Computed values

tetragonal AuCeO [P4/nmm, No. 129]; r2SCAN; convex hull distance ΔE_hull 0.0 meV per atom; atomisation energy per atom 5.78 eV atom⁻¹; N(E_F) 0.62 per eV per atom; bare electronic specific heat coefficient γ 4.35 mJ/(mol K²); ρ 10.08 g/cm3; DFT+SOC formation energy -2.353 eV atom⁻¹
rhombohedral ordered Ba0.5Ca0.5S [R-3m, No. 166]; PBEsol; entropy S at T = 298.15 K 67.84 J/(mol K)
orthorhombic RhAsTe [Pmn2_1, No. 31]; r2SCAN; lowest zone-centre optic mode frequency (negative when imaginary) 106.3 cm^-1; average linear thermal expansion coefficient at 300 K 7.712 ×10⁻⁶ K⁻¹; Grüneisen coefficient at a temperature of 300 K 1.514; heat capacity at 300 K under constant pressure 71.19 J/(mol K); entropy S at T = 298.15 K 93.87 J/(mol K)
B33 NiZr; PET-OMAD-S (machine-learned potential); lowest zone-centre optic mode frequency (negative when imaginary) 123.0 cm^-1; average linear thermal expansion coefficient at 300 K 9.885 ×10⁻⁶ K⁻¹; Grüneisen coefficient at a temperature of 300 K 1.598; heat capacity at 300 K under constant pressure 48.16 J/(mol K); entropy S at T = 298.15 K 68.34 J/(mol K)
rhombohedral MnHf4P6O24 [R-3, No. 148]; r2SCAN+U; vibrational entropy S_vib at T = 50 K 52 J/(mol K); vibrational entropy S_vib at T = 100 K 175 J/(mol K); vibrational entropy S_vib at T = 200 K 416 J/(mol K); vibrational entropy S_vib at T = 298 K 620 J/(mol K); vibrational entropy S_vib at T = 600 K 1088 J/(mol K); vibrational entropy S_vib at T = 1000 K 1494 J/(mol K)
La4Sb2TeS [Imma]; r2SCAN+rVV10; convex hull distance ΔE_hull 61 meV per atom; atomisation energy per atom 5.32 eV atom⁻¹; N(E_F) 0.41 per eV per atom; bare electronic specific heat coefficient γ 7.60 mJ/(mol K²); ρ 6.19 g/cm3; DFT+SOC formation energy -1.810 eV atom⁻¹
tetragonal PtFeY2C [P4/mmm, No. 123]; r2SCAN; convex hull distance ΔE_hull 62 meV per atom; atomisation energy per atom 5.90 eV atom⁻¹; N(E_F) 0.50 per eV per atom; bare electronic specific heat coefficient γ 5.90 mJ/(mol K²); ρ 8.15 g/cm3; DFT+SOC formation energy -0.647 eV atom⁻¹
tetragonal GaFeRh2 [P4/mmm, No. 123]; r2SCAN; convex hull distance ΔE_hull 21 meV per atom; atomisation energy per atom 5.12 eV atom⁻¹; N(E_F) 0.31 per eV per atom; bare electronic specific heat coefficient γ 2.88 mJ/(mol K²); ρ 10.3 g/cm3
Zr2Pd2Ag [P4/mbm]; r2SCAN; convex hull distance ΔE_hull 40 meV per atom; atomisation energy per atom 5.00 eV atom⁻¹; N(E_F) 0.77 per eV per atom; bare electronic specific heat coefficient γ 9.05 mJ/(mol K²); ρ 8.90 g/cm3
amorphous ZnO-Ga2O3 (molar ratio 70.1:29.9); r2SCAN+rVV10 (remark: a learned potential made the glass); vibrational entropy at 300 K 2.60 k_B per atom; ZPVE 64.5 meV per atom
orthorhombic AuLaBaSi3 [Fmmm, No. 69]; r2SCAN; convex hull distance ΔE_hull 32 meV per atom; atomisation energy per atom 4.65 eV atom⁻¹; N(E_F) 0.53 per eV per atom; bare electronic specific heat coefficient γ 7.50 mJ/(mol K²); ρ 6.39 g/cm3; DFT+SOC formation energy -0.762 eV atom⁻¹
hexagonal Pt5Y [P6/mmm, No. 191]; r2SCAN; convex hull distance ΔE_hull 0.0 meV per atom; atomisation energy per atom 6.16 eV atom⁻¹; N(E_F) 0.66 per eV per atom; bare electronic specific heat coefficient γ 9.30 mJ/(mol K²); ρ 16.33 g/cm3; DFT+SOC formation energy -0.717 eV atom⁻¹